Simulation summary

## CoCu₃ (Cmmm, no. 65)
PET-OMat-S (machine-learned potential) results
cell volume (Z = 2): 93.05 Å³

## Ca₂MgNi₄Ge₃ (P-4m2, no. 115)
DFT-r2SCAN results
unit cell volume: 165.5 Å³
number of formula units Z: 1

## Hf₃Rh₆Zn₂Ga (Immm, no. 71)
DFT-PBEsol results
conventional cell volume (Z = 2): 358.6 Å³
volume per atom: 14.94 Å³

## Ca4Po3Te (Pm-3m)
PET-MAD-S 1.6 (machine-learned potential) results
unit cell volume (8 atoms): 272.5 Å³
volume per atom: 34.07 Å³

## BaN₃Cl (P2₁/m, no. 11)
DFT-PBEsol results
conventional cell volume: 186.9 Å³
number of formula units Z: 2
volume per atom: 18.69 Å³

## TaPt₃Cu (C2/c, no. 15)
DFT-r2SCAN results
volume of the unit cell (Z = 4): 299.6 Å³

## LaAu₂Ge₂ (I4/mmm, no. 139)
LAK results
cell volume V: 220.1 Å³
number of atoms in the cell: 10

## Co4Pt5Cu (Cm)
DFT-PBEsol results
unit cell volume: 262.0 Å³
number of formula units Z: 2
volume per atom: 13.10 Å³